Simulation summary

With r2SCAN meta-GGA, we obtain for the titanium 2p core state in Ba4Zr3TiO12 in P4/mmm, No. 123 (reference: titanium, in space group 194) a binding energy from the valence band top of 455.61 eV, a binding energy shift of 1.81 eV, an initial state part of the shift of 0.17 eV and a screening part of the shift of 1.64 eV.
Calculations on the Cu 2p3/2 core level of Cu2MgO4 in I41/a with HSE06 hybrid DFT yield a binding energy from the valence band top of 930.59 eV.
With HSE06 hybrid DFT, we obtain for the aluminum 2p3/2 core state in Ga3AlP4 in P-43m, No. 215 a binding energy from the valence band top of 72.50 eV.
Calculations on the lithium 1s core state in Li3NbO4 in I-43m, No. 217 (reference: lithium, in space group 229) with r2SCAN meta-GGA yield a binding energy from the valence band top of 52.55 eV, a binding energy shift of -2.15 eV, an initial state part of the shift of -4.52 eV and a screening part of the shift of 2.38 eV.
With r2SCAN meta-GGA, we obtain for the silicon 2p core state in Na2Si3O7·H2O in P2_1/c, No. 14 (reference: silicon, in space group 227) a binding energy from the valence band top of 100.15 eV, a binding energy shift of 1.36 eV, an initial state part of the shift of -1.36 eV and a screening part of the shift of 2.72 eV.
Calculations on the silicon 2p3/2 core state in keatite SiO2 with HSE06 hybrid DFT yield a binding energy from the valence band top of 98.93 eV.
Calculations on the molybdenum 3d5/2 core state in Sr2YbMoO6 in P2_1/c, No. 14 with r2SCAN+U yield a binding energy from the valence band top of 230.06 eV.
Calculations on the O 1s core level of BaLu2O4 in Pnma (reference: IrO2, in space group 136) with r2SCAN meta-GGA yield a binding energy from the valence band top of 527.83 eV, a binding energy shift of -2.17 eV, an initial state part of the shift of -3.72 eV and a screening part of the shift of 1.54 eV.
With r2SCAN meta-GGA, we obtain for the cadmium 3d core state in Ag2CdSiS4 in Pmn2_1, No. 31 (reference: cadmium, in space group 194) a binding energy from the valence band top of 404.92 eV, a binding energy shift of -0.28 eV, an initial state part of the shift of -1.41 eV and a screening part of the shift of 1.13 eV.
Calculations on the copper 2p3/2 core state in C8H8CuN6O4 in P2_1/c, No. 14 with HSE06 hybrid DFT yield a binding energy from the valence band top of 930.12 eV.
With HSE06 hybrid DFT, we obtain for the oxygen 1s core state in Ba3Lu4O9 in R3, No. 146 a binding energy from the valence band top of 526.11 eV.
With HSE06 hybrid DFT, we obtain for the barium 3d5/2 core state in Ba3WO6 in Fm-3m, No. 225 a binding energy from the valence band top of 773.79 eV.
With r2SCAN meta-GGA, we obtain for the Ti 2p core level of BaTi2O5 in Pnma (reference: titanium, in space group 194) a binding energy from the valence band top of 454.92 eV, a binding energy shift of 1.12 eV, an initial state part of the shift of -0.99 eV and a screening part of the shift of 2.12 eV.
Calculations on the indium 3d core state in InAl3Sb4 in P-43m, No. 215 (reference: indium, in space group 139) with r2SCAN meta-GGA yield a binding energy from the valence band top of 443.92 eV, a binding energy shift of 0.02 eV, an initial state part of the shift of -0.41 eV and a screening part of the shift of 0.43 eV.
With HSE06 hybrid DFT, we obtain for the silicon 2p3/2 core state in 4H-SiC a binding energy from the valence band top of 98.84 eV.
With HSE06 hybrid DFT, we obtain for the scandium 2p3/2 core state in pyrochlore Sc2Si2O7 in Fd-3m, No. 227 a binding energy from the valence band top of 398.73 eV.